First-principles data

Task: estimate the rigid-ion Morse (force field) result for Mg1 O6 Zn5 (space group Cm, monoclinic).
Answer: volume of the conventional unit cell (24 atoms) 280.8 Å³

Q: What does PBEsol give for Al4 Cu1 W1 (space group Cmme, orthorhombic)?
A: The cell volume is 388.0 Å³, the number of formula units Z is 4 and the volume per atom is 16.17 Å³.

Q: What does PBE+D3(BJ) give for rock-salt LaAs (space group Fm-3m)?
A: The unit cell volume (Z = 4) is 229.9 Å³.

Q: What does HSEsol give for Ca2 Co1 N1 Pt1 (space group P4/mmm, tetragonal)?
A: The cell volume V (5 atoms) is 84.07 Å³.

Task: estimate the r2SCAN+rVV10 result for Ag2 K1 Li1 S2 (space group P2_1/m, monoclinic).
Answer: cell volume V (12 atoms) 259.1 Å³

Q: What does r²SCAN give for Ag2 Ge1 Hg1 O1 S1 Te2 (space group P1, triclinic) (remark: doubtful: it relaxed to a cell whose proportions differ from the given one's by over 8%)?
A: The volume of the unit cell is 194.8 Å³ and the number of atoms in the cell is 8.

Task: estimate the r²SCAN result for Hf1 N4 Ti3 (space group Pm-3m, cubic).
Answer: unit-cell volume (8 atoms) 80.88 Å³

Q: What does PET-MAD-S 1.6 (machine-learned potential) give for Cd1 Hg1 Mg3 Se5 (space group Imm2, orthorhombic)?
A: The unit cell volume (20 atoms) is 549.7 Å³.

Task: estimate the PET-OMat-S (machine-learned potential) result for In2GaNSb2 (space group P3m1).
Answer: unit-cell volume 161.6 Å³ and number of atoms in the cell 6

Q: What does PBEsol give for Ag1 I1 (space group Pm-3m, cubic)?
A: The conventional cell volume (2 atoms) is 52.30 Å³.

Q: What does r²SCAN give for F1 Nb1 O2 (space group Cm, monoclinic)?
A: The unit cell volume is 393.6 Å³ and the number of formula units Z is 6.

Q: What does r2SCAN+rVV10 give for Ge2 P4 Si1 (space group C2/m, monoclinic)?
A: The cell volume is 608.4 Å³ and the number of atoms in the cell is 28.

Task: estimate the PET-OMat-S (machine-learned potential) result for Ca3EuBi2Sb4 (space group Cm).
Answer: unit cell volume (Z = 2) 623.4 Å³

Q: What does WC give for Cu2 Li1 Rb1 Te2 (space group P-3m1, trigonal)?
A: The conventional cell volume is 142.6 Å³, the number of formula units Z is 1 and the volume per atom is 23.76 Å³.

Q: What does PBEsol give for SrPbZr3O8 (space group Cm)?
A: The volume of the unit cell is 398.9 Å³ and the number of atoms in the cell is 26.

Q: What does r²SCAN give for B2 Cd1 O4 (space group P2_1/c, monoclinic)?
A: The cell volume is 148.4 Å³, the number of formula units Z is 2 and the volume per atom is 10.60 Å³.

Q: What does HSE12s give for Bi1 Co2 Ga1 Nb2 (space group I-42d, tetragonal)?
A: The volume of the unit cell (24 atoms) is 395.7 Å³.

Task: estimate the r2SCAN+D3(BJ) result for YScH2ClI3 (space group P3m1).
Answer: cell volume (16 atoms) 374.7 Å³

Q: What does PET-MAD-S 1.6 (machine-learned potential) give for Cl6 Tl1 W1 (space group F-43m, cubic)?
A: The volume of the unit cell (32 atoms) is 932.2 Å³ and the volume per atom is 29.13 Å³.

Task: estimate the MACE-MPA-0+D3(BJ) (machine-learned potential) result for Hf2 O6 Ti1 (space group P-3m1, trigonal).
Answer: cell volume 91.96 Å³ and number of atoms in the cell 9

Q: What does PET-OMat-S (machine-learned potential) give for Mg2 N2 Zn1 (space group I4/mmm, tetragonal)?
A: The unit cell volume (10 atoms) is 122.1 Å³ and the volume per atom is 12.21 Å³.

Task: estimate the PET-OMat-S+D3(BJ) (machine-learned potential) result for K1 Na1 Rb1 Sb1 (space group F-43m, cubic).
Answer: cell volume 592.0 Å³ and number of atoms in the cell 16

Task: estimate the r2SCAN+rVV10 result for Fe1 Nb1 Pt2 (space group P4/mmm, tetragonal).
Answer: unit cell volume (Z = 1) 58.95 Å³

Task: estimate the CHGNet 0.3.0 (machine-learned potential) result for rock-salt MgO.
Answer: volume of the conventional unit cell (Z = 4) 77.13 Å³

Task: estimate the PBE result for CuSeS (space group P213).
Answer: unit cell volume 215.9 Å³, number of formula units Z 4 and volume per atom 17.99 Å³

Task: estimate the r2SCAN+rVV10 result for Ho2 Te5 (space group Cmcm, orthorhombic).
Answer: unit cell volume (28 atoms) 813.4 Å³ and volume per atom 29.05 Å³

Q: What does optB88-vdW give for Pb5 S1 Se2 Te2 (space group R3m, rhombohedral)?
A: The cell volume V (hexagonal axes) is 949.6 Å³ and the number of formula units Z is 3.

Task: estimate the OFR2 result for Al2 B4 P1 Sb5 (space group P3m1, trigonal).
Answer: conventional cell volume 241.7 Å³, number of atoms in the cell 12 and volume per atom 20.14 Å³

Task: estimate the PBEsol result for YB6 (space group Pm-3m).
Answer: unit cell volume 68.30 Å³ and number of formula units Z 1

Q: What does r²SCAN give for N3 Sc4 Sn1 (space group P6_3/mmc, hexagonal)?
A: The cell volume V (16 atoms) is 225.1 Å³.

Q: What does HSE06 give for V8 W1 (space group I4/mmm, tetragonal)?
A: The unit-cell volume (18 atoms) is 240.3 Å³.

Task: estimate the r2SCAN+SOC result for Nb1 Ta1 W2 (space group Fm-3m, cubic).
Answer: unit cell volume (16 atoms) 268.9 Å³